According to r2SCAN meta-GGA, YPd6Au5 (Cmmm) has an energy above the convex hull of 0.0 meV/atom, a cohesive energy Ec of 4.21 eV atom⁻¹, a DOS at EF of 0.25 per eV per atom, a Sommerfeld parameter γ from the bare DOS at EF of 7.2 mJ/(mol K²), a mass density of 14.15 g/cm3 and a formation energy E_f calculated with spin–orbit coupling (SOC) of -0.394 eV atom⁻¹.
According to r2SCAN meta-GGA, orthorhombic KNiNp2S4 (Cmcm) has an energy above the convex hull of 13 meV/atom, a cohesive energy Ec of 4.98 eV atom⁻¹, a DOS at EF of 0.39 per eV per atom, a Sommerfeld parameter γ from the bare DOS at EF of 7.36 mJ/(mol K²), a mass density of 6.27 g/cm3 and a formation energy E_f calculated with spin–orbit coupling (SOC) of -1.690 eV atom⁻¹.
At the r2SCAN meta-GGA level, Y2MgInN (P4/mmm) shows an energy above the convex hull of 84 meV/atom, a cohesive energy Ec of 4.44 eV atom⁻¹, a DOS at EF of 0.06 per eV per atom, a Sommerfeld parameter γ from the bare DOS at EF of 0.75 mJ/(mol K²) and a mass density of 5.38 g/cm3.
At the r²SCAN+rVV10 level, delta-Sb2Te shows a 50 K vibrational entropy of 27.6 J/(mol K), a 100 K vibrational entropy of 65.1 J/(mol K), a 200 K vibrational entropy of 112.5 J/(mol K), a 298 K vibrational entropy of 141.3 J/(mol K), a 600 K vibrational entropy of 193.2 J/(mol K) and a 1000 K vibrational entropy of 231.3 J/(mol K).
According to r2SCAN meta-GGA, monoclinic Pd2Ag5Au5 (C2/m) has an energy above the convex hull of 4 meV/atom, a cohesive energy Ec of 3.41 eV atom⁻¹, a DOS at EF of 0.25 per eV per atom, a Sommerfeld parameter γ from the bare DOS at EF of 7.2 mJ/(mol K²), a mass density of 14.21 g/cm3 and a formation energy E_f calculated with spin–orbit coupling (SOC) of -0.103 eV atom⁻¹.
At the r2SCAN meta-GGA level, orthorhombic Ir2PtZn4 (Cmmm) shows an energy above the convex hull of 44 meV/atom, a cohesive energy Ec of 4.02 eV atom⁻¹, a DOS at EF of 0.37 per eV per atom, a Sommerfeld parameter γ from the bare DOS at EF of 6.16 mJ/(mol K²), a mass density of 13.3 g/cm3 and a formation energy E_f calculated with spin–orbit coupling (SOC) of -0.314 eV atom⁻¹.
According to PBEsol+DMFT at 600 K with a fixed double counting, orthorhombic Lu6Ni2Ga (Immm) has a percentage of magnetic-ion-derived states at the poorer edge of the DMFT gap Eg, reported as 0 if Eg is zero or set by a wide band of 0.00 % and an electronic heat capacity coefficient by DMFT of 17.91 mJ/(mol K²).
According to r2SCAN meta-GGA, Cu6InGe (Pmm2) has an energy above the convex hull of 30 meV/atom, a cohesive energy Ec of 3.69 eV atom⁻¹, a DOS at EF of 0.29 per eV per atom, a Sommerfeld parameter γ from the bare DOS at EF of 5.44 mJ/(mol K²) and a mass density of 9.01 g/cm3.